Simulation summary

crystal & space group & system & functional & remark & formation energy per atom [eV per atom] & measured \\
\hline
Sc$_{0.108}$Y$_{0.892}$N & Fm$\bar{3}$m, no. 225 & random substitutional alloy & r2SCAN meta-GGA & - & -1.96 & - \\
AlNi$_3$La$_3$ & Cmcm, no. 63 & - & r2SCAN meta-GGA & - & -0.36 & - \\
PdCuRbF$_5$ & Pnma, no. 62 & - & r2SCAN meta-GGA & - & -2.02 & - \\
SrAs2O6 & P63/mcm & - & r2SCAN+rVV10 & - & -2.00 & - \\
ordered Mg$_{0.25}$Cd$_{0.75}$S & Pmn2$_1$, no. 31 & - & r2SCAN+rVV10 & - & -1.00 & - \\
Rh$_3$YbC & Pm$\bar{3}$m, no. 221 & - & r2SCAN meta-GGA & - & -0.44 & - \\
Sn$_4$Pd$_2$Rh & R$\bar{3}$m, no. 166 & - & r2SCAN meta-GGA & - & -0.40 & - \\
Ni$_{18}$Bi$_3$AsS$_{16}$ & I4/mmm, no. 139 & - & r2SCAN meta-GGA & - & -0.42 & - \\
Ge$_8$Si$_{15}$CS$_{48}$ & P1, no. 1 & - & r2SCANh & - & -0.53 & - \\
Ti$_2$EuNaO$_6$ & Pmn2$_1$, no. 31 & - & r2SCAN meta-GGA & - & -3.14 & - \\
NiIr$_3$Si$_2$ & P$\bar{4}$m2, no. 115 & - & r2SCAN meta-GGA & - & -0.54 & - \\
MoFeIrSn & R3m & - & DFT (PBEsol) & - & 0.13 & - \\
Ga$_3$BP$_4$ & P$\bar{4}$m2, no. 115 & - & OFR2 & - & -0.31 & - \\
WTa$_2$GeSi$_5$ & C2, no. 5 & - & DFT-LDA & doubtful: it includes the strain energy of another functional's geometry & -0.43 & - \\
Ag$_5$YBa$_2$Se$_6$ & C2/m, no. 12 & - & r2SCAN meta-GGA & - & -1.19 & - \\
VTaTl$_6$S$_8$ & P$\bar{4}$3m, no. 215 & - & r2SCAN+rVV10 & - & -0.75 & - \\
Rb2TlRhF6 & Fm-3m & - & r2SCAN meta-GGA & - & -2.37 & - \\
Zr$_{21}$S$_8$ & I4/m, no. 87 & - & r2SCAN meta-GGA & - & -1.02 & - \\
Ni2Cu2InSb & P-6m2 & - & DFT (PBEsol) & - & -0.04 & - \\
K2Zr(BO3)2 & R-3m & - & r2SCAN meta-GGA & - & -2.85 & - \\
Sr3Pd2O5 & Immm & - & r2SCAN meta-GGA & - & -2.10 & - \\
ordered In$_{0.6}$Ga$_{0.4}$As$_{0.2}$Sb$_{0.8}$ & R3m, no. 160 & - & optB88-vdW & - & -0.13 & - \\
HfZrPd3Ag & Imm2 & - & OFR2 & - & -0.65 & - \\
ordered CsSb$_{0.5}$As$_{0.5}$ & Imm2, no. 44 & - & r2SCAN+rVV10 & - & -0.56 & - \\
Ti4ZnGa5 & P4/m & - & r2SCAN meta-GGA & - & -0.48 & - \\
Rb2HgUCl6 & P21/m & - & r2SCAN+rVV10 & - & -2.01 & - \\
SnHgSeTe & P6$_3$mc, no. 186 & - & DFT-LDA & doubtful: it includes the strain energy of another functional's geometry & -0.10 & - \\
OsSe$_2$ & Pa$\bar{3}$, no. 205 & - & DFT-LDA & - & -0.27 & formation enthalpy = -28.7 kcal/mol (298 K) \\
MgLi$_2$GeTe$_4$ & I$\bar{4}$, no. 82 & - & DFT (PBEsol) & - & -0.56 & - \\
post-perovskite RhCaO$_3$ & - & - & r2SCAN meta-GGA & - & -1.92 & - \\
GaMgTe$_3$ & P2$_1$/m, no. 11 & - & r2SCAN+rVV10 & - & -0.51 & - \\
Cd$_2$Li$_3$Cl$_7$ & Cmc2$_1$, no. 36 & - & r2SCAN meta-GGA & - & -1.69 & - \\